Formula, Symmetry, Method, Cell volume V [Å³], Number of atoms in the cell
Ag2Se, Cmcm, SevenNet-0 (machine-learned potential), 290.7, 12